| Compound | Symmetry | Theory | Reflectivity for light of wavelength 450 nm [%] | Reflectivity for light of wavelength 550 nm [%] | Reflectivity for light of wavelength 633 nm [%] | Reflectivity for light of wavelength 650 nm [%] |
|---|---|---|---|---|---|---|
| Ba<sub>2</sub>InZn<sub>3</sub> | Fmmm | r2SCAN | 35 | 47 | 59 | 60 |
| IrSiV | P-6m2 | r2SCAN | 55 | 50 | 52 | 54 |
| Cu<sub>2</sub>Ga<sub>4</sub>Sr<sub>3</sub> | C2/m | r2SCAN | 52 | 55 | 56 | 57 |
| La5Ir2AuIn2 | P4/mbm | r2SCAN | 48 | 50 | 54 | 55 |